With r²SCAN, we obtain for LaCuBi$_{2}$ [P4/nmm] a mass density of 9.59 g/cm^3, a ΔE vs. competing phases of 22 meV per atom, a cohesive energy of 3.73 eV per atom and a Fermi-level density of states of 0.30 per eV per atom.

Calculations on gallium niobate (GaNbO$_{4}$) [C2/m] with r²SCAN yield a mass density of 5.04 g/cm^3, a ΔE vs. competing phases of -11 meV per atom and a cohesive energy of 6.00 eV per atom.

Calculations on MgCd2Se3 [P3m1] with GGA-PBEsol yield a mass density of 4.886 g/cm^3, a nearest-neighbor distance averaged over all atoms of 2.603 Å, an a of 4.276 Å, a cell length c of 10.43 Å and a Se-site bond length averaged over the 4 nearest neighbours of 2.616 Å.

With GGA-PBE, we obtain for PdPb$_{2}$ [Fm$\bar{3}$m] a mass density of 10.89 g/cm^3, a ΔE vs. competing phases of 30 meV per atom, a cohesive energy of 3.37 eV per atom and a Fermi-level density of states of 0.51 per eV per atom.

With r²SCAN, we obtain for lithium orthovanadate (Li$_{3}$VO$_{4}$) [P$\bar{4}$3m] a mass density of 2.70 g/cm^3, a ΔE vs. competing phases of 25 meV per atom and a cohesive energy of 5.12 eV per atom.

With r²SCAN+rVV10, we obtain for BaCuBi$_{3}$ [Pm$\bar{3}$m] a mass density of 8.86 g/cm^3, a cohesive energy of 3.05 eV per atom and a Fermi-level density of states of 0.586 per eV per atom.

Calculations on silver bifluoride (AgHF$_{2}$) [P4/mmm] with r²SCAN+D4 yield a mass density of 5.24 g/cm^3 and a ΔE vs. competing phases of 0 meV per atom.

With r²SCAN, we obtain for Ti2VWC4 [I4/mmm] a mass density of 7.99 g/cm^3, a cohesive energy of 7.19 eV per atom and a Fermi-level density of states of 0.41 per eV per atom.

With r²SCAN, we obtain for calcium diantimonide (CaSb$_{2}$) [P4/nmm] a mass density of 5.06 g/cm^3, a ΔE vs. competing phases of 109 meV per atom, a cohesive energy of 3.01 eV per atom and a Fermi-level density of states of 0.26 per eV per atom.

Calculations on RbAgCoF$_{6}$ [P4/nmm] with r²SCAN+U yield a mass density of 4.18 g/cm^3 and a ΔE vs. competing phases of 39 meV per atom.

With r²SCAN, we obtain for NdInTe$_{3}$ [Cmcm] a mass density of 6.70 g/cm^3, a ΔE vs. competing phases of 57 meV per atom and a Fermi-level density of states of 0.01 per eV per atom. In experiments on NdInTe3 (hexagonal), the density is 7.12 g/cm³ (X-ray density).

With r²SCAN, we obtain for BaAl$_{2}$Si$_{2}$ [P4/nmm] a mass density of 3.73 g/cm^3, a cohesive energy of 3.97 eV per atom and a Fermi-level density of states of 0.35 per eV per atom.

With r²SCAN, we obtain for KAgO [Cmme] a mass density of 4.52 g/cm^3, a ΔE vs. competing phases of 63 meV per atom and a cohesive energy of 3.01 eV per atom. As measured, KAgO (tetragonal, I-4) has a density of 4.01 g/cm³ (directly measured density).

With r²SCAN+U, we obtain for Fe$_{2}$CrVO$_{6}$ [R3] a mass density of 5.14 g/cm^3 and a ΔE vs. competing phases of 10 meV per atom.

With r²SCAN+U, we obtain for FeTi2O5 [Cc] a mass density of 4.48 g/cm^3 and a ΔE vs. competing phases of 20 meV per atom.

With GGA-PBE, we obtain for silicon carbide (SiC) [Cm] a mass density of 2.99 g/cm^3, a ΔE vs. competing phases of 295 meV per atom and a cohesive energy of 6.12 eV per atom. Measurements on SiC (6H, P63mc) find a density of 3210 kg/m³, or 3.21 g/cm³ (300 K). Measurements on SiC (phase not stated) find a cohesive energy of 6.34 eV per atom (bulk 3D crystal).

With r²SCAN+U, we obtain for NiAlF6 [P-1] a mass density of 3.92 g/cm^3.

With r²SCAN, we obtain for RbOsOF$_{4}$ [P4/m] a mass density of 5.04 g/cm^3, a ΔE vs. competing phases of -51 meV per atom and a cohesive energy of 4.43 eV per atom.

Calculations on niobium dioxyfluoride (NbO$_{2}$F) [Imma] with r²SCAN yield a mass density of 4.12 g/cm^3 and a cohesive energy of 6.20 eV per atom. In the lab, NbO2F (Pm-3m) shows a density of 4 g/cm³.

With r²SCAN+U, we obtain for Sr$_{2}$Co(BO$_{3}$)$_{2}$ [C2/m] a mass density of 4.65 g/cm^3 and a ΔE vs. competing phases of -11 meV per atom.

With r²SCAN, we obtain for SrFeSi [P4/nmm] a mass density of 4.35 g/cm^3, a ΔE vs. competing phases of 111 meV per atom, a cohesive energy of 3.97 eV per atom and a Fermi-level density of states of 0.12 per eV per atom.

With r²SCAN, we obtain for LaNiBN [P4/nmm] a mass density of 7.12 g/cm^3, a ΔE vs. competing phases of 4 meV per atom, a cohesive energy of 5.93 eV per atom and a Fermi-level density of states of 0.44 per eV per atom.

Calculations on AgCrSe2 [R3m] with r²SCAN yield a mass density of 6.23 g/cm^3, a ΔE vs. competing phases of -9 meV per atom and a cohesive energy of 3.43 eV per atom.

Calculations on cobalt metaborate (CoB$_{2}$O$_{4}$) [Pc] with r²SCAN yield a mass density of 4.08 g/cm^3 and a cohesive energy of 6.21 eV per atom.